DFT-r2SCAN run on Ba-Pd-Pt-Au compound BaPdPtAu3 (P-6m2) finished: conventional cell volume (Z = 1) = 125.5 Å³, volume per atom = 20.91 Å³
DFT-r2SCAN run on HgCd3MgSeTe4 (P1) finished: unit cell volume = 335.4 Å³, number of formula units Z = 1